When orthorhombic potassium aluminum hydroxycarbonate in Cmcm, No. 63 is calculated with r²SCAN, the EFG tensor eigenvalue V$_{zz}$ for C is 2.79 ×10²¹ V/m² and the asymmetry parameter η of the C EFG tensor is 0.35.
When monoclinic Au$_4$Mn$_2$Zn$_3$ in C2/m, No. 12 is calculated with r²SCAN, the EFG tensor eigenvalue V$_{zz}$ for Mn is 1.56 ×10²¹ V/m², the asymmetry parameter η of the Mn EFG tensor is 0.03, the magnitude of the Mn quadrupole coupling constant is 12.4 MHz and the position of the highest-frequency peak in the manganese NQR spectrum is 3.73 MHz.
When trigonal BaLaNpO$_6$ in P$\bar{3}$1c, No. 163 is calculated with r²SCAN, the EFG tensor eigenvalue V$_{zz}$ for Ba is 5.04 ×10²¹ V/m², the asymmetry parameter η of the Ba EFG tensor is 0.00, the magnitude of the Ba quadrupole coupling constant is 28.7 MHz, the position of the highest-frequency peak in the barium NQR spectrum is 14.4 MHz, the EFG tensor eigenvalue V$_{zz}$ for La is 19.0 ×10²¹ V/m² and the asymmetry parameter η of the La EFG tensor is 0.00.
We ran r²SCAN+rVV10 on C9H12LiNO3 in P-1, triclinic and found that its EFG tensor eigenvalue V$_{zz}$ for Li is 0.09 ×10²¹ V/m², its asymmetry parameter η of the Li EFG tensor is 0.09, its magnitude of the Li quadrupole coupling constant is 0.087 MHz, its position of the highest-frequency peak in the lithium NQR spectrum is 0.044 MHz, its EFG tensor eigenvalue V$_{zz}$ for N is -5.15 ×10²¹ V/m² and its asymmetry parameter η of the N EFG tensor is 0.13.
When tetragonal IrLa$_2$Rh$_3$Sn$_4$ in P$\bar{4}$m2, No. 115 is calculated with r²SCAN, the EFG tensor eigenvalue V$_{zz}$ for La is 4.05 ×10²¹ V/m², the asymmetry parameter η of the La EFG tensor is 0.28, the magnitude of the La quadrupole coupling constant is 20.2 MHz and the position of the highest-frequency peak in the lanthanum NQR spectrum is 4.29 MHz.
We ran r²SCAN on rhombohedral O$_{12}$P$_3$TaZr in R3c, No. 161 and found that its EFG tensor eigenvalue V$_{zz}$ for Zr is 3.94 ×10²¹ V/m², its asymmetry parameter η of the Zr EFG tensor is 0.00, its magnitude of the Zr quadrupole coupling constant is 16.8 MHz, its position of the highest-frequency peak in the zirconium NQR spectrum is 5.03 MHz, its EFG tensor eigenvalue V$_{zz}$ for Ta is -0.058 ×10²¹ V/m² and its asymmetry parameter η of the Ta EFG tensor is 0.00.
We ran r²SCAN on monoclinic AgBa$_3$In$_3$ in C2/m, No. 12 and found that its EFG tensor eigenvalue V$_{zz}$ for Ag is 6.11 ×10²¹ V/m² and its asymmetry parameter η of the Ag EFG tensor is 0.61.
When orthorhombic dimagnesium titanate in Pbam, No. 55 is calculated with r²SCAN, the EFG tensor eigenvalue V$_{zz}$ for Mg is 1.43 ×10²¹ V/m², the asymmetry parameter η of the Mg EFG tensor is 0.67, the magnitude of the Mg quadrupole coupling constant is 6.88 MHz, the position of the highest-frequency peak in the magnesium NQR spectrum is 1.92 MHz, the EFG tensor eigenvalue V$_{zz}$ for Ti is 1.94 ×10²¹ V/m² and the asymmetry parameter η of the Ti EFG tensor is 0.16.
We ran r²SCAN+rVV10 on orthorhombic NiC$_6$N$_2$H$_4$Br$_2$ in Pmc2$_1$, No. 26 and found that its EFG tensor eigenvalue V$_{zz}$ for Ni is -5.88 ×10²¹ V/m², its asymmetry parameter η of the Ni EFG tensor is 0.04, its magnitude of the Ni quadrupole coupling constant is 23.0 MHz and its position of the highest-frequency peak in the nickel NQR spectrum is 11.5 MHz.
We ran r²SCAN on tetragonal Fe$_2$PtRh in P4/mmm, No. 123 and found that its EFG tensor eigenvalue V$_{zz}$ for Fe is -0.67 ×10²¹ V/m², its asymmetry parameter η of the Fe EFG tensor is 0.00, its EFG tensor eigenvalue V$_{zz}$ for Rh is 2.33 ×10²¹ V/m² and its asymmetry parameter η of the Rh EFG tensor is 0.00.
When triclinic BiInMg$_3$ in P$\bar{1}$, No. 2 is calculated with r²SCAN+rVV10, the EFG tensor eigenvalue V$_{zz}$ for In is -5.04 ×10²¹ V/m², the asymmetry parameter η of the In EFG tensor is 0.93, the magnitude of the In quadrupole coupling constant is 94.1 MHz, the position of the highest-frequency peak in the indium NQR spectrum is 14.5 MHz, the EFG tensor eigenvalue V$_{zz}$ for Bi is -20.1 ×10²¹ V/m² and the asymmetry parameter η of the Bi EFG tensor is 0.35.
We ran r²SCAN on monoclinic CGe$_2$Mn$_2$Sc$_2$ in C2/m, No. 12 and found that its EFG tensor eigenvalue V$_{zz}$ for Sc is 1.66 ×10²¹ V/m², its asymmetry parameter η of the Sc EFG tensor is 0.83, its magnitude of the Sc quadrupole coupling constant is 8.83 MHz, its position of the highest-frequency peak in the scandium NQR spectrum is 1.75 MHz, its EFG tensor eigenvalue V$_{zz}$ for Mn is -5.00 ×10²¹ V/m² and its asymmetry parameter η of the Mn EFG tensor is 0.15.